Calculated properties

CrOF in No. 31
functional: r2SCAN+U
volume of the conventional unit cell: 189.5 Å³
number of atoms in the cell: 18

Sn₂Ga₂O₃ in No. 2
functional: r2SCAN+rVV10
volume of the conventional unit cell (Z = 10): 1070 Å³
volume per atom: 15.28 Å³

Al₈Cu₄Ni in No. 166
functional: r2SCAN
volume of the conventional unit cell (hexagonal axes, 39 atoms): 571.0 Å³

PNH₃Cl₃ in No. 11
functional: r2SCAN+D4
volume of the conventional unit cell: 253.3 Å³
number of atoms in the cell: 16
volume per atom: 15.83 Å³

Rh₅Sc₂Te in No. 55
functional: r2SCAN
volume of the conventional unit cell (16 atoms): 249.3 Å³

diamond-cubic Ge in Fd-3m
functional: GFN1-xTB (tight binding)
volume of the conventional unit cell: 195.0 Å³
number of atoms in the cell: 8
volume per atom: 24.38 Å³

Mn7Fe in Fm-3m
functional: r2SCAN
volume of the conventional unit cell: 430.7 Å³
number of formula units Z: 4

YLaP₂ in No. 123
functional: LDA
volume of the conventional unit cell (Z = 1): 95.55 Å³
volume per atom: 23.89 Å³

InAgNi₂ in No. 123
functional: SCAN
volume of the conventional unit cell (Z = 1): 56.61 Å³

VIn₃O₄ in No. 44
functional: HISS
volume of the conventional unit cell (Z = 2): 300.9 Å³

YNa₂SbTe₄ in No. 10
functional: r2SCAN
volume of the conventional unit cell: 254.3 Å³
number of atoms in the cell: 8

Sn₂AuCu₂Ag in No. 107
functional: LAK
volume of the conventional unit cell: 239.5 Å³
number of formula units Z: 2